Computed values

Within DFT-PBEsol, orthorhombic Ba2SbAsO7 (No. 74) (remark: doubtful: the cell and its end members may not have kept one structure) is found to have a formation energy referenced to the Imma phases of Ba2Sb2O7 and Ba2As2O7 of -25.82 meV atom⁻¹.

Na2GeOS2 (Cmc21) was studied in DFT-r2SCAN, where its electron effective mass along c equals 0.42 m₀, its electron effective mass along the a axis equals 0.42 m₀ and its m_e*[010] equals 0.50 m₀.

C2H10Cl2N2O (P21/c) was studied in r2SCAN+rVV10, where its avg. Bader charge (C) equals 0.36 e, its avg. Bader charge (H) equals 0.36 e, its avg. Bader charge (O) equals -1.18 e, its avg. Bader charge (N) equals -0.81 e and its avg. Bader charge (Cl) equals -0.75 e.

Within r2SCAN with HSE06 band edges, Ga on Ag's site in alpha-AgGaO2 (R-3m) (in equilibrium with the phases into which the crystal would decompose) (remark: further charges may be stable) is found to have a defect formation energy ΔH_D,q (q = +2, E_F = E_V) of 1.61 eV, a defect formation energy ΔH_D,q (q = +1, E_F = E_V) of 2.49 eV and a defect formation energy ΔH_D,q (q = 0, E_F = E_V) of 3.61 eV.

Positive charge carriers (holes) in TlHf2C MAX phase was studied in HSE06+SOC, where its S (900 K, doping 1e+21 cm⁻³) equals 12 μV K⁻¹.

Within DFT-r2SCAN, V2RhAu (P4/mmm) is found to have a plasma frequency of 4.43 eV, a Fermi velocity v_F (rms) of 3.59 ×10⁵ m/s, a λ × ρ_0 of 10.1 ×10⁻¹⁶ Ω m², a plasma frequency along the direction where it is lowest of 4.13 eV, a maximum Drude plasma frequency of 4.97 eV and a product of bulk resistivity and mean free path (ρ_0λ) along the optimal axis of 9.29 ×10⁻¹⁶ Ω m².

Within full matrix elements in PBEsol, on HSE06's bands, defect chalcopyrite In2CdTe4 is found to have a hole mobility μ_h (full matrix elements) of 120 cm² V⁻¹ s⁻¹.

Within DFT-r2SCAN, monoclinic Rh6La2Sb (No. 12) is found to have a 5s-projected electron count per Sb site in the occupied bands of 1.4, a Sb 5s-band center vs. E_F (occupied states) of -10.50 eV, a 5p-projected electron count per Sb site in the occupied bands of 3.2 and a Sb 5p-band center vs. E_F (occupied states) of -4.10 eV.

tetragonal Ti2La3O7 (No. 139) was studied in DFT-r2SCAN, where its magnetic moment per atom equals 0.00 μB per atom.

Within DFT-r2SCAN, tetragonal Pt8Si (No. 139) (remark: metallic, and in good metals electrons carry most of the heat) is found to have a Pugh ratio (K/G) of 5.55, a longitudinal sound velocity v_L of 4.11 km/s, a transverse speed of sound of 1.56 km/s, a mean sound velocity v_m of 1.77 km/s, a Θ_D of 215 K and a minimum lattice thermal conductivity κ_min of 0.66 W/m-K.

tetragonal La2CaGeO (No. 123) was studied in DFT-PBEsol, where its minimum optical phonon frequency ω_min at the Γ point (imaginary modes negative) equals 82.30 cm^-1.

Within r2SCAN+U, monoclinic NiLiK3O4 (No. 15) is found to have an E_form of -1.37 eV per atom.

Within r2SCAN with HSE06 band edges, the Si self-interstitial (Si_i) in orthorhombic Ba2Si (No. 62) (remark: further charges may be stable) is found to have a (2+/+) thermodynamic transition level above the valence band edge of 0.14 eV and a (2+/+) thermodynamic transition level below the conduction band edge of 0.17 eV.

rhombohedral Pt3RhBa8 (No. 166) was studied in r2SCAN+rVV10, where its mean imaginary dielectric constant ε₂ due to interband transitions at wavelengths of 800 to 2500 nm equals 17.

Within r2SCAN+rVV10, triclinic C10H8Br2N2Zn (No. 2) is found to have an energy above the convex hull of 195 meV atom⁻¹, an energy of cohesion of 4.93 eV per atom and a calculated density of 2.29 g/cm³.

Within r2SCAN+U+rVV10, CsWBr6 (R3m) is found to have an effective mass of electrons of 2.50 m₀.

triclinic C24H26N4O14Zn (No. 2) was studied in r2SCAN+rVV10, where its NN H–O separation equals 0.97 Å, its NN H–C separation equals 1.08 Å, its NN N–O separation equals 1.23 Å, its NN C–O separation equals 1.25 Å, its C–C nearest-neighbor distance equals 1.38 Å and its NN Zn–O separation equals 2.02 Å.

monoclinic Nb2Ba2O7 (No. 12) was studied in DFT-PBEsol (remark: without LO-TO splitting), where its highest phonon wavenumber at q = 0 (without LO–TO splitting) equals 880 cm^-1.

Within DFT-r2SCAN, tetragonal ScYOSe2 (No. 129) (absolute temperature 600 K) is found to have a third-order force as a percentage of the second-order force for classical thermal displacements of 24, a four-phonon scattering as a percentage of all scattering of heat-carrying phonons of 19 and a Wigner coherence term as a percentage of total κ_L of 7.

Within r2SCAN+SOC, conduction-band electrons in zinc-blende ZnSe is found to have a S (600 K, doping 1e+18 cm⁻³) of -322 μV K⁻¹, a S (600 K, doping 1e+19 cm⁻³) of -145 μV K⁻¹ and a S (600 K, doping 1e+20 cm⁻³) of -44 μV K⁻¹.

Within HSE06+D3, a 2D slab of monoclinic AlInS3 (No. 12) (layer count 2) is found to have a cleavage energy of 0.21 J/m2.

Within DFT-r2SCAN, TmRuB2 (Pnma) is found to have an absorption cross section per unit volume of a small sphere in water from 400 to 700 nm of 13 μm²/μm³ and an absorption cross section per unit volume of a small sphere in water from 700 to 1350 nm of 4.5 μm²/μm³.

Within DFT-r2SCAN, rhombohedral IrMg2H7 (No. 166) is found to have an energy above the convex hull of 3 meV atom⁻¹, an energy of cohesion of 3.07 eV per atom, a calculated density of 4.07 g/cm³ and a DFT+SOC formation energy of -0.377 eV per atom.

rhombohedral Np3PbK3S8 (No. 166) was studied in r2SCAN+rVV10, where its magnetic moment per atom equals 0.67 μB per atom.

Positive charge carriers (holes) in ilmenite-type SnTiO3 (No. 148) was studied in HSE06+SOC, where its S (600 K, doping 1e+18 cm⁻³) equals 477 μV K⁻¹, its S (600 K, doping 1e+19 cm⁻³) equals 282 μV K⁻¹ and its S (600 K, doping 1e+20 cm⁻³) equals 114 μV K⁻¹.

Within SevenNet-0 (machine-learned potential), tetragonal GaRh2BaAs (No. 107) is found to have an elastic constant C44 of 22.96 GPa, a Voigt-Reuss-Hill Poisson ratio ν_VRH of 0.344, a v_L (polycrystal) of 3.206 km/s, a polycrystalline transverse sound velocity of 1.563 km/s and an elastic Debye temperature θ_D of 188.0 K.

A (11-20) slab of rhombohedral AlZn2PtY4 (No. 166) (film 7.5 angstroms in thickness) was studied in DFT-r2SCAN, where its work function Φ equals 3.63 eV.

Within DFT-r2SCAN, LaAgZn (C2/m) is found to have a single-crystal elastic constant C46 of 5.3 GPa.

tetragonal RhBa3O5 (No. 127) was studied in r2SCAN+SOC, where its magnetization due to electron spin equals 0.22 T.

trigonal Pu2CdK3O9 (No. 164) was studied in DFT-r2SCAN, where its magnetic moment per atom equals 0.07 μB per atom.

rhombohedral RhFeSr2O6 (No. 148) was studied in r2SCAN+U, where its V_zz(Sr) equals 1.35 ×10²¹ V/m², its quadrupole asymmetry parameter for strontium equals 0.00, its absolute value of eQV_zz/h at the strontium nucleus equals 9.94 MHz, its Sr NQR frequency ν_NQR (highest line) equals 1.66 MHz, its V_zz(Fe) equals 0.19 ×10²¹ V/m² and its quadrupole asymmetry parameter for iron equals 0.00.

Within DFT-PBEsol, rhombohedral NbLaBa2O6 (No. 148) (-1.6% equibiaxial strain in (0001)) is found to have a minimum optical phonon frequency ω_min at the Γ point (imaginary modes negative) of -55.13 cm^-1, an ε_∞ (isotropic average) of 4.938, a direction-averaged n(0) of 2.222 and a double refraction (n_e − n_o) of -0.028.